Calculations on orthorhombic calcium stannate (CaSnO₃) in Pnma with r2SCANh yield a total spin moment per formula unit of 0.00 μB.
With r²SCAN, we obtain for tetragonal WSi in P4/nmm a M_tot per f.u. of 0.00 μB.
Calculations on Bi2PuO6 in Immm with r²SCAN yield a net magnetic moment of 2.22 μB/formula unit.
With PBE, we obtain for cubic Sc₈Rh₇ in Pm3̄m a magnetic moment of 0.00 μB/formula unit.
Calculations on rhombohedral Sr₄Be₃Ge₃F₂ in R3m with r²SCAN yield a total spin moment of 0.00 μB/formula unit.
With r2SCAN+SOC, we obtain for Ca2FeMoO6 in Fm-3m (remark: another spin order may be lower) a M_tot per f.u. of 4.00 μB.
Calculations on Pt5Ge in C2/m with r²SCAN yield a net moment per formula unit of 0.00 μB.
With r2SCANh, we obtain for triclinic Ca₇SbSi₈Te₈O₄₈ in P1 (remark: the magnetic order is undecided) a total spin moment of 1.00 μB/formula unit.
With HSE06, we obtain for orthorhombic MnCrB₂ in Amm2 (remark: other calculations of this phase find no net moment) a total magnetic moment per formula unit of 3.29 μB.
With HSE06+D3, we obtain for MgCdTeSe in R3m a total magnetic moment of 0.00 μB per formula unit.
With PBEsol, we obtain for rhombohedral Cr₆CN₃ in R3 a net moment per formula unit of 0.00 μB.
Calculations on trigonal RbSbO₂ in P3₁21 with r²SCAN yield a total magnetic moment of 0.00 μB/formula unit.
With HSE06, we obtain for tetragonal DyIr₂Si₂ in I4/mmm (remark: other calculations of this phase find no net moment) a total magnetic moment of 5.0 μB per formula unit.
Calculations on KTh2Se6 in Immm with r2SCAN+rVV10 yield a magnetic moment of 0.00 μB/formula unit.
With PBEsol+U, we obtain for rhombohedral MnVO₃ in R3̄ (remark: other calculations of this phase find no net moment) a total spin moment of 4.0 μB/formula unit.
Calculations on CaGd2InS in P4/mmm with PBEsol (remark: not the ground state) yield a net magnetic moment of 14.2 μB/formula unit.